Calculated properties

When BaSn2O3 (space group Imma) is calculated with SevenNet-l3i5 (machine-learned potential) (remark: doubtful: it relaxed to a cell whose proportions differ from the given one's by over 8%), the unit cell volume is 551.9 Å³ and the number of formula units Z is 4. When CaMg₄La (space group F-43m) is calculated with DFT-r2SCAN, the unit cell volume (24 atoms) is 679.0 Å³ and the volume per atom is 28.29 Å³. We ran DFT-PBEsol on AlNbO₄ (space group Pnc2) and found that its unit cell volume (Z = 2) is 121.0 Å³. We ran DFT-PBE on KBaInP₂ (space group Ima2) and found that its unit cell volume (Z = 4) is 627.4 Å³ and its volume per atom is 31.37 Å³. When Y₂Nb₃VGe₄ (space group C222) is calculated with DFT-r2SCAN, the unit cell volume is 379.4 Å³ and the number of formula units Z is 2. When CeMgPt (space group P-62m) is calculated with DFT-r2SCAN, the unit cell volume (9 atoms) is 204.7 Å³ and the volume per atom is 22.74 Å³. When Ca₂MgAu₃Ga₄ (space group P-4m2) is calculated with DFT-r2SCAN, the unit cell volume (Z = 1) is 203.8 Å³. We ran r²SCAN+rVV10 on BaSrSbCl (space group Pnma) and found that its unit cell volume (Z = 4) is 578.9 Å³. We ran DFT-PBE on MnFeCo₂ (space group Fm-3m) and found that its unit cell volume is 186.6 Å³ and its number of atoms in the cell is 16. We ran PBE+D3(BJ) on BiSbSe₃ (space group Cm) and found that its unit cell volume is 535.7 Å³ and its number of formula units Z is 4. When clinoenstatite (MgSiO₃) is calculated with PET-OMAD-S (machine-learned potential), the unit cell volume is 418.1 Å³ and the number of formula units Z is 8. We ran DFT-r2SCAN on Sc₃Ru₂Ga (space group P4/mmm) and found that its unit cell volume is 102.7 Å³ and its number of atoms in the cell is 6. We ran PET-OMat-S (machine-learned potential) on Co₃PtPd₃Al (space group C2/c) and found that its unit cell volume (Z = 4) is 436.1 Å³. We ran SevenNet-l3i5 (machine-learned potential) on Sr₄RuO₆ (space group R-3c) and found that its unit cell volume (hexagonal axes) is 1004 Å³ and its number of formula units Z is 6. We ran MACE-MPA-0 (machine-learned potential) on MgSnS₂ (space group Pmm2) and found that its unit cell volume is 260.9 Å³, its number of atoms in the cell is 12 and its volume per atom is 21.74 Å³. When ZnGa₂Te₄ (space group C2) is calculated with DFT-PBEsol, the unit cell volume (14 atoms) is 414.6 Å³. We ran r²SCAN+rVV10 on ZrTi2O6 (space group P-31m) and found that its unit cell volume (9 atoms) is 99.00 Å³. We ran rev-vdW-DF2 on As₂CoAlO₆ (space group Pmm2) and found that its unit cell volume is 115.5 Å³, its number of atoms in the cell is 10 and its volume per atom is 11.55 Å³. We ran r²SCAN+rVV10 on LiBa₂AgP₂ (space group P-6m2) and found that its unit cell volume (Z = 1) is 153.1 Å³. When MgBeC (space group F-43m) is calculated with DFT-HSE06, the unit cell volume is 118.1 Å³ and the number of atoms in the cell is 12. We ran DFT-r2SCAN on CsRbPbSnBi2 (space group P212121) and found that its unit cell volume is 1105 Å³, its number of formula units Z is 4 and its volume per atom is 46.04 Å³. When PbTi₃O₇ (space group P2₁/m) is calculated with DFT-HSE06, the unit cell volume is 266.4 Å³, the number of atoms in the cell is 22 and the volume per atom is 12.11 Å³. When MgInGa₄O₈ (space group F-43m) is calculated with DFT-PBEsol, the unit cell volume is 629.1 Å³ and the number of formula units Z is 4. When RaAg2Au4 (space group P-1) is calculated with DFT-r2SCAN, the unit cell volume is 1595 Å³ and the number of formula units Z is 10.